Calculations on Fe2CoPd3Ni2 intermetallic [R3m, rhombohedral] with PBEsol+DMFT yield a highest long-lived on-site d-electron moment in the paramagnetic (PM) phase of 2.583 μ_B and a highest instantaneous on-site magnetic moment of the d electrons of 2.803 μ_B. With PBEsol+DMFT, we obtain for IrCoAl2 intermetallic [Fm-3m, cubic] a highest long-lived on-site d-electron moment in the paramagnetic (PM) phase of 0.246 μ_B, a highest instantaneous on-site magnetic moment of the d electrons of 1.353 μ_B and a quasiparticle mass enhancement of 1.426. Calculations on La3ZrIr2Rh2 [P4mm] with PBEsol+DMFT yield a highest long-lived on-site d-electron moment in the paramagnetic (PM) phase of 0.082 μ_B, a highest instantaneous on-site magnetic moment of the d electrons of 1.209 μ_B and a quasiparticle mass enhancement of 1.040. With PBEsol+DMFT, we obtain for Co5Al4 intermetallic [I4/mmm, tetragonal] (biaxial ε_∥ = -1.5%, (001) plane) a highest long-lived on-site d-electron moment in the paramagnetic (PM) phase of 0.372 μ_B, a highest instantaneous on-site magnetic moment of the d electrons of 1.420 μ_B and a quasiparticle mass enhancement of 1.663. Calculations on neutral antisite Sb on the Ti sublattice in Zr3TiSb2As2 [P3m1, trigonal] (32 atoms/cell) with PBEsol+DMFT yield a highest long-lived on-site d-electron moment in the paramagnetic (PM) phase of 0.178 μ_B and a highest instantaneous on-site magnetic moment of the d electrons of 1.647 μ_B. With PBEsol+DMFT, we obtain for FeIr3 intermetallic [Pm-3m, cubic] (biaxial ε_∥ = +0.75%, (111) plane) a highest long-lived on-site d-electron moment in the paramagnetic (PM) phase of 0.899 μ_B, a highest instantaneous on-site magnetic moment of the d electrons of 2.078 μ_B and a quasiparticle mass enhancement of 1.452. Calculations on RuCoPbO6 [P312] with PBEsol+DMFT yield a highest long-lived on-site d-electron moment in the paramagnetic (PM) phase of 1.159 μ_B and a highest instantaneous on-site magnetic moment of the d electrons of 1.981 μ_B. With PBEsol+DMFT, we obtain for NiNb intermetallic [P21/m, monoclinic] a highest long-lived on-site d-electron moment in the paramagnetic (PM) phase of 0.154 μ_B, a highest instantaneous on-site magnetic moment of the d electrons of 1.753 μ_B and a quasiparticle mass enhancement of 1.277.